First-principles data

| crystal | symmetry | case | theory | remark | result |
|---|---|---|---|---|---|
| Sr<sub>3</sub>TeO<sub>6</sub> | P2<sub>1</sub>/c, No. 14 | - | r2SCAN meta-GGA | - | bulk modulus 113 GPa |
| SrPd3 | R-3m | - | r2SCAN meta-GGA | - | PDOS(E<sub>F</sub>) of strontium 4d orbitals per eV per atom of Sr 0.14; PDOS(E<sub>F</sub>) of palladium 4d orbitals per eV per atom of Pd 0.97 |
| Cd5TeS4 | I-4m2 | - | r²SCAN+rVV10 | - | V/N 26.8 Å³ per atom |
| BaBi<sub>2</sub>HfO<sub>6</sub> | R3, No. 146 | - | AM05 | - | computed band gap 2.85 eV |
| Bi<sub>2</sub>Te<sub>3</sub> | C2/m, No. 12 | electrons | r²SCAN+SOC | The undoped crystal's own electrons and holes change the coefficient by 10 μV/K or more up to 10¹⁹ per cm³ at 300 K, up to 10¹⁹ at 600 K and up to 10²⁰ at 900 K, and the second set's often at heavier doping and lower temperature too. Those values hang on the gap, and on giving electrons and holes the same relaxation time. r2SCAN usually makes a gap too narrow. HSE06 gives these bands a gap of 0.13 eV | Seebeck coefficient at 600 K and a carrier concentration of 1e+18 cm⁻³ -39 uV/K; Seebeck coefficient at 600 K and a carrier concentration of 1e+19 cm⁻³ -67 uV/K; Seebeck coefficient at 600 K and a carrier concentration of 1e+20 cm⁻³ -104 uV/K; Seebeck coefficient at 600 K and a carrier concentration of 1e+21 cm⁻³ -35 uV/K |
| amorphous ZrO2 | - | Hf on Zr's site, mean over sites | r2SCAN meta-GGA | the same calculation in HSE06 failed its lab check; a learned potential made the glass | (+1/0) thermodynamic transition level above the valence band edge 0.24 eV; (0/-1) thermodynamic transition level above the valence band edge 3.81 eV |
| La2ZnTiO6 | P21/c | (010) surface, 5.6 Å film | BEEF-vdW | doubtful: it includes the strain energy of another functional's geometry | surface energy per unit area 0.94 J m⁻² |
| WPd<sub>3</sub> | I4/mmm, No. 139 | +2% [110] uniaxial strain, lateral dimensions fixed | HSE06 hybrid DFT | - | minimum optical phonon frequency ω<sub>min</sub> at the Γ point (imaginary modes negative) 102.5 cm⁻¹ |